Simulation summary

When Sr2La2O5 (Cmce) is calculated with r²SCAN, the hole hopping activation energy Ea is 0.26 eV.